Computed values

SrY2NiO5 (space group P4/mbm); r²SCAN+U; unit cell volume (18 atoms): 227.9 Å³; volume per atom: 12.66 Å³
Pd3Cu (space group I4/mmm); EAM (force field); unit cell volume: 112.9 Å³; number of atoms in the cell: 8; volume per atom: 14.11 Å³
PtNi3Al4 (space group P4/mmm); PET-MAD-S 1.6 (machine-learned potential); unit cell volume: 99.52 Å³; number of atoms in the cell: 8
ellisite (Tl3AsS3); r²SCAN; unit cell volume (hexagonal axes): 581.0 Å³; number of formula units Z: 3
NaCl-type thulium arsenide; PBE0; unit cell volume (8 atoms): 187.4 Å³
Li2SbNbO6 (space group R3); SevenNet-0 (machine-learned potential); unit cell volume (hexagonal axes, Z = 3): 326.7 Å³
Cs2Bi8Se13 (space group P21/m); r²SCAN+rVV10; unit cell volume: 1433 Å³; number of formula units Z: 2
Fe2BO4 (space group Fd-3m); GGA-PBE; unit cell volume (56 atoms): 487.2 Å³
Cs2Ba4Sc20Hf2Ge6N17 (space group I4/mmm); GGA-PBEsol; unit cell volume (Z = 2): 1756 Å³
Pt4Cu3AgPb8 (space group P-3m1); r²SCAN; unit cell volume (16 atoms): 356.5 Å³
Sr3Zn (space group P4/mmm); r²SCAN+rVV10; unit cell volume (Z = 1): 164.3 Å³
GaTa2F11 (space group Ibam); r²SCAN; unit cell volume (56 atoms): 945.8 Å³
InSbSe4 (space group P2/m); r²SCAN+rVV10; unit cell volume (6 atoms): 156.4 Å³
In2Al2P3As (space group R3m); GFN1-xTB (tight binding); unit cell volume (hexagonal axes): 569.8 Å³; number of atoms in the cell: 24
B2Al4N3As3 (space group P3m1); PET-OMat-S (machine-learned potential); unit cell volume (Z = 1): 169.6 Å³
CuPt-type InGaP2; TPSS; unit cell volume (hexagonal axes, 12 atoms): 281.1 Å³